Computed values

Compound & Space group & System & Theory & Electronic heat capacity coefficient γ [mJ/(mol K²)] & observed \\
\hline
Ta2NbCN2 & Ama2 & - & PBEsol+DMFT & 3.138 & - \\
tetragonal NPtTi$_{2}$V & P4/mmm, #123 & -0.5% isotropic strain within the (110) plane & PBEsol+DMFT & 10.850 & - \\
cubic MnNi$_{3}$S$_{4}$ & P-43m, #215 & -1.5% isotropic strain within the (110) plane & PBEsol+DMFT & 10.032 & - \\
tetragonal BaGeRhSi$_{2}$ & I4mm, #107 & - & PBEsol+DMFT & 4.880 & - \\
Heusler GaRu$_{2}$Ti & Fm-3m, #225 & - & PBEsol+DMFT & 9.236 & - \\
rhombohedral CoNi$_{3}$Pt & R3m, #160 & (11-20) facet, 3.9 Å thick film & PBEsol+DMFT & 171.85 & - \\
cubic NbO & Pm-3m, #221 & +2% isotropic strain within the (110) plane & PBEsol+DMFT & 2.932 & unstrained NbO (ordered defect NaCl, Pm-3m): Sommerfeld coefficient 2.48 mJ/(mol K²) \\
orthorhombic ScTi & Pmma, #51 & - & PBEsol+DMFT & 7.464 & - \\